First-principles data

CaSn(H2PO2)6 (R-3); r2SCAN+rVV10; highest phonon frequency ω_max 2492 cm⁻¹; frequency of the highest longitudinal optical (LO) mode at the Γ point 2492 cm⁻¹; mean phonon frequency 805 cm⁻¹; equivalent Debye temperature for the first phonon frequency moment 1544 K; largest gap in the phonon spectrum 1212 cm⁻¹; ZPE 149.7 meV atom⁻¹